{"compound": "trigonal ScCuS2", "space_group": "P3m1, no. 156", "method": "RPBE", "conventional cell volume [Å³]": 76.27, "number of formula units Z": 1, "volume per atom [Å³]": 19.07}
{"compound": "monoclinic Ca4LaO(BO3)3", "space_group": "Cm, no. 8", "method": "DFT (r2SCAN)", "conventional cell volume (Z = 2) [Å³]": 464.0}
{"compound": "rhombohedral YIn3Ir4O14", "space_group": "R-3m, no. 166", "method": "DFT (r2SCAN)", "remark": "doubtful", "conventional cell volume (hexagonal axes, 66 atoms) [Å³]": 759.3}
{"compound": "orthorhombic NiAuSn8", "space_group": "C222, no. 21", "method": "DFT (r2SCAN)", "conventional cell volume [Å³]": 481.6, "number of atoms in the cell": 20, "volume per atom [Å³]": 24.08}
{"compound": "triclinic Y10Mg11In12O44", "space_group": "P-1, no. 2", "method": "DFT (r2SCAN)", "conventional cell volume (Z = 1) [Å³]": 1036, "volume per atom [Å³]": 13.46}
{"compound": "m-ZrO2", "method": "CHGNet 0.3.0 (machine-learned potential)", "conventional cell volume (Z = 4) [Å³]": 147.0}
{"compound": "tetragonal LiRuO2F2", "space_group": "I41md, no. 109", "method": "DFT (r2SCAN)", "conventional cell volume [Å³]": 247.0, "number of atoms in the cell": 24, "volume per atom [Å³]": 10.29}
{"compound": "tetragonal BaCa2La", "space_group": "P4/mmm, no. 123", "method": "MS1", "conventional cell volume [Å³]": 189.3, "number of atoms in the cell": 4}
{"compound": "hexagonal Mg6CuGa2", "space_group": "P-62m, no. 189", "method": "SevenNet-l3i5 (machine-learned potential)", "conventional cell volume (Z = 1) [Å³]": 175.8}
{"compound": "In3GaP3Sb", "space_group": "Amm2", "method": "PET-OMat-S (machine-learned potential)", "conventional cell volume [Å³]": 436.4, "number of formula units Z": 2}
{"compound": "ZnInAlSe4", "space_group": "I-4", "method": "r2SCAN+rVV10", "conventional cell volume (14 atoms) [Å³]": 352.2, "volume per atom [Å³]": 25.16}
{"compound": "hexagonal ZrNiGa", "space_group": "P63/mmc, no. 194", "method": "HISS+SOC", "conventional cell volume [Å³]": 94.54, "number of formula units Z": 2, "volume per atom [Å³]": 15.76}
{"compound": "trigonal Ag2In3", "space_group": "P-3m1, no. 164", "method": "DFT (PBEsol)", "conventional cell volume (Z = 1) [Å³]": 111.4}
{"compound": "trigonal Li2RhScO4", "space_group": "P-3m1, no. 164", "method": "AM05", "conventional cell volume (Z = 1) [Å³]": 97.06}
{"compound": "orthorhombic KCuS", "space_group": "Cmcm, no. 63", "method": "hybrid DFT (HSE06)", "conventional cell volume [Å³]": 386.9, "number of atoms in the cell": 12}
{"compound": "Li10Ca2Te3Se4", "space_group": "P-3m1", "method": "r2SCAN+rVV10", "conventional cell volume (19 atoms) [Å³]": 409.1, "volume per atom [Å³]": 21.53}
{"compound": "orthorhombic SrAuZn2Ga", "space_group": "Fmm2, no. 42", "method": "MACE-MPA-0 (machine-learned potential)", "conventional cell volume (Z = 4) [Å³]": 432.1}
{"compound": "rhombohedral Hf2Nb3N5", "space_group": "R-3m, no. 166", "method": "DFT (PBE)", "conventional cell volume (hexagonal axes, Z = 3) [Å³]": 335.8, "volume per atom [Å³]": 11.19}
{"compound": "orthorhombic Pt3ZnPbSb", "space_group": "Amm2, no. 38", "method": "DFT (r2SCAN)", "conventional cell volume [Å³]": 474.0, "number of formula units Z": 4}
{"compound": "AuPb2Ga2", "space_group": "Aea2", "method": "SevenNet-0 (machine-learned potential)", "conventional cell volume (Z = 4) [Å³]": 499.2}
{"compound": "orthorhombic TaNbB4", "space_group": "Immm, no. 71", "method": "DFT (r2SCAN)", "conventional cell volume [Å³]": 110.0, "number of formula units Z": 2}
{"compound": "In4Te3S", "space_group": "Fmm2", "method": "PET-MAD-S 1.6 (machine-learned potential)", "conventional cell volume (32 atoms) [Å³]": 1012}
{"compound": "monoclinic CoCu5", "space_group": "C2/m, no. 12", "method": "r2SCAN+rVV10", "conventional cell volume (12 atoms) [Å³]": 136.3}
{"compound": "tetragonal NiCuTe", "space_group": "P4/nmm, no. 129", "method": "r2SCAN+rVV10", "conventional cell volume (6 atoms) [Å³]": 94.22, "volume per atom [Å³]": 15.70}